* InAl3AsP3 (Pmm2): MS2 (remark: doubtful: it includes the strain energy of another functional's geometry) InAl3As4–InAl3P4 mixing energy (Pmm2 endmembers as reference) 6.872 meV per atom